hexagonal La2O3 in #164, Ge substitutional on La neighboring a Ge substitutional on La (Ge_La–Ge_La)
functional: HSE06
remark: the host may rearrange around Ge_La–Ge_La(+3)
μ_spin(q = +3): 1 μ_B

wurtzite AlN in P63mc, Si on Al's site
functional: HSE06
μ_spin(q = +1): 0 μ_B
μ_spin(q = -1): 0 μ_B

wurtzite BeO, B substitutional on Be neighboring a B substitutional on Be (B_Be–B_Be)
functional: HSE06
μ_spin(q = +2): 0 μ_B
μ_spin(q = 0): 0 μ_B
μ_spin(q = -1): 1 μ_B
μ_spin(q = -2): 0 μ_B

zinc-blende SiGe, B substitutional on Si neighboring a C substitutional on Si (B_Si–C_Si), modeled as an ordered alloy
functional: HSE06
remark: B_Si–C_Si(-1) can rearrange into a lower defect
μ_spin(q = -1): 0 μ_B

4H-SiC, F substitutional on C neighboring a N substitutional on C (F_C–N_C)
functional: HSE06
μ_spin(q = +2): 0 μ_B
μ_spin(q = 0): 0 μ_B
μ_spin(q = -1): 1 μ_B

zinc-blende ZnSe, N substitutional on Se neighboring a Zn vacancy (N_Se–V_Zn)
functional: HSE06
remark: the host may rearrange around N_Se–v_Zn(+1); N_Se–v_Zn can rearrange into a lower defect
μ_spin(q = +1): 2 μ_B

alpha-Al2O3 in R-3c, O vacancy
functional: HSE06
μ_spin(q = +2): 0 μ_B
μ_spin(q = +1): 1 μ_B
μ_spin(q = 0): 0 μ_B
μ_spin(q = -2): 0 μ_B

baddeleyite-type HfO2, In substitutional on Hf neighboring a Sn substitutional on Hf (In_Hf–Sn_Hf)
functional: HSE06
μ_spin(q = 0): 1 μ_B
μ_spin(q = -1): 0 μ_B
μ_spin(q = -3): 0 μ_B

HfSiO4 in I41/amd, Al on Si's site next to P on Si's site
functional: HSE06
μ_spin(q = +1): 1 μ_B
μ_spin(q = 0): 0 μ_B

wurtzite GaN in P63mc, Ge on Ga's site next to interstitial N
functional: HSE06
μ_spin(q = +2): 2 μ_B
μ_spin(q = +1): 1 μ_B
μ_spin(q = 0): 0 μ_B

indium gallium zinc oxide InGaZnO4 in #10, N substitutional on O neighboring a Ga vacancy (N_O–V_Ga), modeled as an ordered alloy
functional: HSE06
remark: the host may rearrange around N_O–v_Ga(0)
μ_spin(q = 0): 2 μ_B

h-BN, B on the N site neighboring a C substitutional on N (B_N–C_N)
functional: HSE06
remark: B_N–C_N(+3) may not be converged
μ_spin(q = +3): 0 μ_B

cassiterite (SnO2), Ga substitutional on Sn (Ga_Sn)
functional: HSE06
μ_spin(q = +1): 2 μ_B
μ_spin(q = 0): 1 μ_B
μ_spin(q = -1): 0 μ_B

m-ZrO2, Cl substitutional on O neighboring a Ga substitutional on Zr (Cl_O–Ga_Zr)
functional: HSE06
remark: the host may rearrange around Cl_O–Ga_Zr(+4)
μ_spin(q = +4): 0 μ_B

zinc-blende GaAs in F-43m, Cu on Ga's site next to Mg on Ga's site
functional: HSE06
remark: another spin is within 0.1 eV
μ_spin(q = -1): 2 μ_B